orthorhombic PdGe (space group Cmcm) by r²SCAN -> volume of the unit cell 135.1 Å³, number of atoms in the cell 8
rhombohedral NiAg2Cu4 (space group R3m) by r²SCAN -> volume of the unit cell (hexagonal axes, 21 atoms) 275.3 Å³, volume per atom 13.11 Å³
Be5S4Te (space group I-4m2) by LDA -> volume of the conventional unit cell (20 atoms) 303.7 Å³, volume per atom 15.19 Å³
trigonal In2Al4As5Bi (space group P3m1) by r²SCAN -> unit-cell volume 313.0 Å³, number of atoms in the cell 12